DFT results

Compound, Symmetry, Case, Theory, Remark, Result
trigonal Rb3YB2O6, No. 164, -, r²SCAN, -, effective mass of electrons 0.56 m₀
hexagonal AlMgLa3S7, No. 173, -, r²SCAN, -, D_calc 4.13 g cm⁻³; E_compound − E_competing phases -15 meV/atom; cohesive energy (E_coh) 5.30 eV/atom
orthorhombic B5N3PAs, No. 44, shear strain of +1.5% between the [001] and [100] directions, GGA-PBEsol, -, frequency of the lowest Γ-point optical mode (negative values denote imaginary frequencies) 163.7 cm⁻¹
"a-Si–Al–O (25.5 at.% Si, 9.4 at.% Al and 65.1 at.% O)", -, -, HSE, a learned potential made the glass, theoretical band gap including tail states 6.035 eV
trigonal SnCu2SrSb2, No. 164, -, HSE, -, enthalpy of formation -0.36 eV/atom
rhombohedral ErCsTe2, No. 166, -, r²SCAN+rVV10, 4f moments left out, net magnetic moment μ 0.00 μB per atom
trigonal Zn2Cu2Ca3P4, No. 164, holes, r²SCAN + spin-orbit coupling, "The undoped crystal's own electrons and holes change the coefficient by 10 μV/K or more up to 10¹⁸ per cm³ at 300 K, up to 10¹⁹ at 600 K and up to 10²⁰ at 900 K, and the second set's often at heavier doping and lower temperature too. Those values hang on the gap, and on giving electrons and holes the same relaxation time. r2SCAN usually makes a gap too narrow. HSE06 gives these bands a gap of 0.64 eV", Seebeck coefficient at 900 K and a carrier concentration of 1e+18 cm⁻³ 68 μV K⁻¹; Seebeck coefficient at 900 K and a carrier concentration of 1e+19 cm⁻³ 85 μV K⁻¹; Seebeck coefficient at 900 K and a carrier concentration of 1e+20 cm⁻³ 134 μV K⁻¹
TiCuPt3Al, Amm2, -, revTPSS, -, mean density of states in a window of roughly ±0.2 eV centred on EF 0.590 states/eV per atom
tetragonal Ga3ZnRh4Sr2, No. 115, -, r²SCAN, -, "width of the energy range where the principal components of Re ε differ in sign 0.00 eV; mean ε2 over 800–2500 nm (interband only, no Drude term) 40"
huntite-type HoAl3B4O12, -, magnesium dopant on an aluminum site, r²SCAN with HSE06 band edges, further charges may be stable, number of unpaired electrons (q = 0) 1; number of unpaired electrons (q = -1) 0.00
CaRh4Si3, P4/mmm, -, r²SCAN, -, plasma frequency ωp 4.63 eV; √⟨v_F²⟩ 6.14 ×10⁵ m/s; bulk resistivity × electron mean free path 14.7 ×10⁻¹⁶ Ω m²; smallest intraband plasma frequency 4.57 eV; max. plasma freq. 4.75 eV; ρλ along the most favorable axis 14.6 ×10⁻¹⁶ Ω m²
tetragonal ZnCa2N2, No. 139, interstitial nitrogen, r²SCAN with HSE06 band edges, -, ε(+/0) − Ev 0.42 eV; Ec − ε(+/0) 1.23 eV; ε(0/-) − Ev 1.04 eV; Ec − ε(0/-) 0.61 eV
monoclinic Sn2URb3S6, No. 12, -, r²SCAN+rVV10, -, "tin 5s band centre (filled states only, valence band top at zero) -5.07 eV; Sn 5p PDOS per atom integrated over occupied states 1.6; S 3p PDOS per atom integrated over occupied states 4.7; sulfur 3p band centre (filled states only, valence band top at zero) -2.47 eV"
orthorhombic AlTc4Ti, No. 65, -, r²SCAN, -, average partial charge on titanium by Bader partitioning 1.34 e; average partial charge on technetium by Bader partitioning -0.73 e; average partial charge on aluminum by Bader partitioning 1.59 e
monoclinic TiFeBi2O6, No. 15, -, r²SCAN+U, -, NN Ti–O separation 1.95 Å; NN Fe–O separation 2.08 Å; NN Bi–O separation 2.20 Å
monoclinic OsCuKCl6, No. 5, -, r²SCAN+rVV10, -, theoretical band gap 0.28 eV